compound, space group, case, method, remark, DD-RSH-CAM donor ionization energy [eV]
Bi1 I1 In2 Se4, Pnma, Ag interstitial, a hydrogen-like model (on r2SCAN+rVV10's band mass), a hydrogen-like estimate, 0.01